Calculated properties

CdNiSn₂N₄ (I4̄) (m/n superlattice, m = 1, n = 1) was studied in PBEsol, where its average DOS within approximately ±0.4 eV of the Fermi level equals 0.342 states/eV per atom, its spin polarisation near the Fermi level equals -77.09 % and its largest local spin magnetic moment μ_spin equals 1.337 Bohr magnetons. Electrons in the conduction band of t-barium tetrafluorostannate was studied in HSE06 + SOC, where its maximum S²σ/τ at 300 K equals 12 ×10¹⁰ W/(m K² s), its maximum S²σ/τ at 600 K equals 24 ×10¹⁰ W/(m K² s) and its maximum S²σ/τ at 900 K equals 35 ×10¹⁰ W/(m K² s). Within r2SCAN with HSE06 band edges, VPt2 on AlGaAs2(001) (remark: this method failed its lab check) is found to have an electron Schottky barrier of 0.98 eV and a hole Schottky barrier of 0.76 eV. Within r2SCAN, a sulfur dopant on a carbon site (SC) (site 1 of 3) in CrZrTaC₃ (Imm2) (substitution level 1/15) is found to have an average DOS within approximately ±0.4 eV of the Fermi level of 0.211 states/eV per atom, a spin polarisation near the Fermi level of 2.55 %, a cell spin magnetic moment of 12.91 Bohr magnetons and a largest local spin magnetic moment μ_spin of 2.467 Bohr magnetons.